| crystal | space group | method | electronic density of states at the Fermi level N(E$_{F}$) [per eV per atom] |
|---|---|---|---|
| VMnPd$_{2}$ | P4/mmm | r2SCAN meta-GGA | 0.69 |
| Sr$_{4}$Pd$_{2}$Au | Cm | r2SCAN meta-GGA | 0.38 |